| Crystal | Space group | Functional | Result |
|---|---|---|---|
| hexagonal Zr3RhFe2Al3 | P-62m, No. 189 | r2SCAN meta-GGA | unit cell volume 145.1 Å³; number of formula units Z 1 |
| tetragonal BaLa3Mg10Si6 | I4mm, No. 107 | r2SCAN meta-GGA | unit cell volume (40 atoms) 934.9 Å³ |
| rhombohedral ZrTiNi2Ge2 | R3m, No. 160 | DFT (PBEsol) | unit cell volume (hexagonal axes) 279.5 Å³; number of formula units Z 3; volume per atom 15.53 Å³ |
| collapsed tetragonal Ca122 | - | AM05 | unit cell volume (Z = 2) 158.6 Å³ |
| tetragonal GdAmV2O8 | I-4m2, No. 119 | r2SCAN meta-GGA | unit cell volume (24 atoms) 336.0 Å³ |
| cubic ErNi4In | F-43m, No. 216 | MACE-MPA-0 (machine-learned potential) | unit cell volume 348.2 Å³; number of formula units Z 4; volume per atom 14.51 Å³ |
| Li3CuS2 | P42/mcm | HSE06 hybrid DFT | unit cell volume 194.0 Å³; number of atoms in the cell 12 |
| orthorhombic neodymium orthoferrite | - | r2SCAN+D4 | unit cell volume (Z = 4) 235.8 Å³ |
| rhombohedral Cd2Hg5S4Se3 | R3m, No. 160 | DFT (PBEsol) | unit cell volume (hexagonal axes) 1124 Å³; number of formula units Z 3 |
| trigonal Pb3S2Se | P-3m1, No. 164 | DFT (PBE) | unit cell volume (6 atoms) 168.3 Å³ |
| ZrTi3Ni4Ge4 | P-43m | MACE-MPA-0+D3(BJ) (machine-learned potential) | unit cell volume 180.9 Å³; number of formula units Z 1 |
| orthorhombic MgHfNi2P2 | Pmn21, No. 31 | r2SCAN meta-GGA | unit cell volume (12 atoms) 162.6 Å³ |
| AlB2-type niobium diboride | P6/mmm, No. 191 | DFT (PBE) | unit cell volume (Z = 1) 27.85 Å³; volume per atom 9.284 Å³ |
| rhombohedral Sr4N2IBr | R-3m, No. 166 | r2SCAN+rVV10 | unit cell volume (hexagonal axes) 608.4 Å³; number of atoms in the cell 24 |
| orthorhombic Zn3In | Cmcm, No. 63 | r2SCAN meta-GGA | unit cell volume 281.9 Å³; number of formula units Z 4; volume per atom 17.62 Å³ |
| Ag2SnCl6 | Fm-3m | DFT (PBE) | unit cell volume 938.3 Å³; number of atoms in the cell 36 |